Simulation summary

We ran r2SCAN+D3(BJ) on Al2Ga2PAs3 in Cm, monoclinic and found that its unit cell volume is 350.4 Å³ and its number of formula units Z is 2.

When K3SiH7 in P4/mbm, tetragonal is calculated with PET-MAD-S 1.6 (machine-learned potential), the unit-cell volume is 304.9 Å³ and the number of formula units Z is 2.

When NaBaSF in P4/nmm is calculated with LDA, the volume of the conventional unit cell (Z = 2) is 167.9 Å³.

When Na3Y2InS6 (sodium yttrium indium sulfide) in C2/m, monoclinic is calculated with GGA-PBEsol, the volume of the conventional unit cell (Z = 2) is 520.5 Å³ and the volume per atom is 21.69 Å³.

We ran PBE+U on K2Mn2Ta4O13 in C2/m and found that its cell volume is 625.4 Å³ and its number of formula units Z is 2.

When SCl5PO in P1, triclinic is calculated with r2SCAN+D4, the conventional cell volume (8 atoms) is 216.2 Å³.

We ran MACE-MPA-0 (machine-learned potential) on ordered Sc0.75Ga0.125Al0.125N in P3m1, trigonal (remark: doubtful) and found that its unit cell volume (16 atoms) is 204.8 Å³ and its volume per atom is 12.80 Å³.

We ran r²SCAN on Ba4Li8SnBiAs6 in I-42m and found that its unit cell volume is 920.2 Å³ and its number of atoms in the cell is 40.

We ran r2SCAN0 on YCdRbBr3Cl3 in P1, triclinic and found that its conventional cell volume is 315.1 Å³, its number of atoms in the cell is 9 and its volume per atom is 35.01 Å³.

When WGe2 in Fddd is calculated with GGA-PBEsol, the unit cell volume (Z = 8) is 359.7 Å³.

We ran PET-MAD-S 1.6 (machine-learned potential) on In7P6As in R3m, rhombohedral and found that its cell volume (hexagonal axes, 42 atoms) is 1096 Å³.

We ran rev-vdW-DF2 on Ga2TeS4 in C2/m, monoclinic and found that its volume of the unit cell is 328.4 Å³, its number of formula units Z is 2 and its volume per atom is 23.46 Å³.

When Ti4Rh3Au5 in C2/m is calculated with PET-OMat-S (machine-learned potential), the volume of the conventional unit cell (24 atoms) is 387.3 Å³ and the volume per atom is 16.14 Å³.

We ran r2SCAN+rVV10 on SnGe3(SeO3)8 in P-1 and found that its unit-cell volume is 514.1 Å³, its number of formula units Z is 1 and its volume per atom is 14.28 Å³.

When MnFe3Ni12 in P4/mmm is calculated with GGA-PBEsol, the conventional cell volume (Z = 1) is 170.7 Å³.

We ran r²SCAN on the Y-Rh-Al-Ga compound Y2Rh4Al3Ga in Amm2, orthorhombic and found that its volume of the unit cell is 355.1 Å³, its number of formula units Z is 2 and its volume per atom is 17.76 Å³.

We ran GGA-PBEsol on the Mn-Pt-Bi compound MnPtBi in P4_2/mmc, tetragonal and found that its unit cell volume is 129.4 Å³, its number of atoms in the cell is 6 and its volume per atom is 21.57 Å³.

When BiSb3Se6 in R3m, rhombohedral is calculated with PBE+D3(BJ), the volume of the conventional unit cell (hexagonal axes, Z = 3) is 799.4 Å³.

When Zr5In3 in Cmmm is calculated with HSE12s, the conventional cell volume (16 atoms) is 357.1 Å³ and the volume per atom is 22.32 Å³.

We ran GGA-PBE on the Ag-Au-Sn compound AgAuSn2 in P-3m1, trigonal and found that its conventional cell volume is 95.80 Å³ and its number of atoms in the cell is 4.

We ran GGA-PBEsol on MgGeN2 in R-3m and found that its conventional cell volume (hexagonal axes) is 113.4 Å³, its number of formula units Z is 3 and its volume per atom is 9.454 Å³.

When the Sr-Pd-Sn compound SrPdSn4 in Cmcm, orthorhombic is calculated with r²SCAN, the conventional cell volume (Z = 4) is 623.1 Å³.

When SnHf2SSe5 in Cm, monoclinic is calculated with rVV10, the cell volume (Z = 2) is 468.4 Å³.

We ran GGA-PBE on K2OsF5Br in I4mm and found that its cell volume V is 378.2 Å³ and its number of atoms in the cell is 18.

When InMg14Ag4SbTe20 in I-4, tetragonal is calculated with r2SCAN+rVV10, the unit cell volume (80 atoms) is 2665 Å³.

We ran HSE12 on Y2Co3Ge (yttrium cobalt germanide) in R-3m, rhombohedral and found that its conventional cell volume (hexagonal axes, 18 atoms) is 276.0 Å³ and its volume per atom is 15.33 Å³.

When the Sc-Au-Ag compound ScAuAg in I4mm, tetragonal is calculated with MACE-MPA-0 (machine-learned potential), the unit cell volume is 113.4 Å³ and the number of formula units Z is 2.

We ran r²SCAN on NbMoB2 (niobium molybdenum boride) in Amm2, orthorhombic and found that its cell volume V (8 atoms) is 86.64 Å³ and its volume per atom is 10.83 Å³.

When cesium magnesium chloride (CsMgCl3) in R-3m, rhombohedral is calculated with LDA, the unit cell volume (hexagonal axes) is 1155 Å³, the number of formula units Z is 9 and the volume per atom is 25.67 Å³.

We ran r²SCAN on the Ni-Cu-In compound Ni2CuIn in I4/mmm, tetragonal and found that its unit cell volume is 103.2 Å³ and its number of formula units Z is 2.

When 3C-silicon carbide in F-43m, cubic is calculated with AM05, the volume of the conventional unit cell (Z = 4) is 82.65 Å³ and the volume per atom is 10.33 Å³.

We ran r2SCAN+rVV10 on InBiO4 (indium bismuth oxide) in C2/c, monoclinic and found that its conventional cell volume (Z = 4) is 299.1 Å³.